Simulation summary

| crystal | space group | case | functional | formation energy E_f [eV] |
|---|---|---|---|---|
| chopinite Mg3(PO4)2 | P21/c | neutral P vacancy, P-rich | r2SCAN meta-GGA | 12.86 |